{"compound": "LaCuZnP2", "space_group": "P3m1, #156", "system": "(10-12) face, top layer P, then Zn", "method": "r2SCAN meta-GGA", "workfunction [eV]": 3.94}
{"compound": "titanium monosilicide/diamond(001)", "method": "r2SCAN with HSE06 band edges", "remark": "this method failed its lab check", "E_c − E_F at the interface [eV]": 3.90, "E_F − E_v at the interface [eV]": 1.40}